Calculated properties

KAl(NH2)4 (C2221)
functional: r2SCAN shifted to the HSE06 gap
long-wavelength refractive index: 1.56
electronic dielectric constant: 2.44
refractive index at 589 nm: 1.58
optical anisotropy Δn in the long-wavelength limit: 0.020
birefringence Δn at 589 nm: 0.026
reciprocal dispersive power: 44

MgHfSe3 (Cmc21)
functional: r2SCAN+rVV10 shifted to the HSE06 gap
refractive index n along [100] at λ = 589 nm: 3.26
refractive index at 589 nm for light polarized along b: 2.85
index of refraction for c-polarized light (589 nm): 3.11

MnBaCO3F2 (No. 176)
functional: r2SCAN+rVV10
largest atomic spin magnetic moment: 4.302 Bohr magnetons

Ir5Cu5In2 (No. 10), (1+1) SL
functional: MACE-MPA-0 (machine-learned potential)
compression modulus: 163 GPa

GeAs4Se8 (F-43m)
functional: r²SCAN
NLO coefficient d_powder: 44.0 pm/V
max. d_SHG (all polarizations parallel): 60.2 pm/V
index of refraction (n): 3.718
Miller's ratio: 0.021 pm/V

InCd2AgS4 (No. 8)
functional: AMSET without the carriers' screening of phonons (r2SCAN's bands fitted to HSE06's, with spin-orbit coupling)
μn at 300 K from AMSET: 215 cm2/V·s
peak n-type thermoelectric power factor S²σ at 300 K from AMSET: 2.4 μW/(cm K²)
S (AMSET, ne = 10¹⁹ cm⁻³, T = 300 K): -109 μV K⁻¹
peak n-type ZT at 300 K with an assumed lattice thermal conductivity: 0.07
μe (AMSET, 300 K, second-best axis): 208 cm2/V·s
1/τ_POP (electrons, pure crystal, 300 K): 41.3 per ps

Al8Pd4La (No. 139)
functional: r²SCAN
optical absorption per unit volume of a small spherical particle in water between 400 and 700 nm: 16 μm²/μm³
optical absorption per unit volume of a small spherical particle in water between 700 and 1350 nm: 5.1 μm²/μm³

Nb2PS10 (No. 18), P vacancy defect (Vac_P)
functional: r2SCAN+rVV10 with HSE06 band edges
remark: further charges may be stable
free-to-bound emission linewidth at 300 K (electron capture in charge state 0): 0.25 eV

wurtzite BeO (No. 186), F substituting for O complexed with F substituting for O (F_O–F_O)
functional: HSE06
remark: F_O–F_O(-3) may not be converged
binding energy Eb (positive if bound) for F_O (q = -2) + F_O (q = -1) ⇌ (F_O-F_O) (q = -3): 1.48 eV

ordered In1.5Al0.5O3 (No. 206), (111) slab
functional: G₀W₀@r2SCAN, with the vacuum from r2SCAN
ionisation energy of the most stable surface (G₀W₀): 7.93 eV
surface one-shot GW electron affinity at the most stable facet: 4.36 eV

K2As2P (Fmmm)
functional: r2SCAN+rVV10
formation energy from the elements: -0.52 eV per atom

ordered CsI0.2Br0.8 (No. 71)
functional: r2SCAN+rVV10
atomic volume: 49.0 Å3/atom

Zn2Pd2MgBa (No. 164)
functional: r²SCAN
elastic shear modulus: 22.0 GPa
Young's modulus: 58.8 GPa
Poisson's ratio ν: 0.34
volumetric mass density: 6.51 g/cm^3
modulus of hydrostatic compression: 58.8 GPa
universal anisotropy factor AU: 0.37

BiHgBaRb (No. 216)
functional: r²SCAN
atomic volume: 39.1 Å3/atom

PtNiLaSb2 (No. 129)
functional: r²SCAN
La-5d N(EF) per eV per La atom: 0.36
La-4f N(EF) per eV per La atom: 0.089
Ni-3d N(EF) per eV per Ni atom: 0.30
Pt-5d N(EF) per eV per Pt atom: 0.30
Sb-5s N(EF) per eV per Sb atom: 0.029
Sb-5p N(EF) per eV per Sb atom: 0.25

InAuHf4 (No. 123)
functional: r²SCAN
EFG tensor eigenvalue Vzz for In: -12.9 ×10²¹ V/m²
ηQ(In): 0.00
magnitude of CQ(In): 241 MHz
highest zero-field quadrupole resonance frequency of the In nuclei: 40.1 MHz